First-principles data

Q: What does r²SCAN give for Y2Ni4SbAs3 (space group P-4m2)?
A: The Sb 5p orbital occupancy per atom is 3.4, the occupied Sb 5p band center relative to the Fermi level is -4.64 eV, the As 4s orbital occupancy per atom is 1.6, the occupied As 4s band center relative to the Fermi level is -12.06 eV, the As 4p orbital occupancy per atom is 3.8 and the occupied As 4p band center relative to the Fermi level is -4.53 eV.

Q: What does r²SCAN give for ZrMnGa (space group Imma)?
A: The color coordinate L* is 75, the redness (a*) is 1, the CIELAB b* is 4 and the CIELAB chroma C* is 4.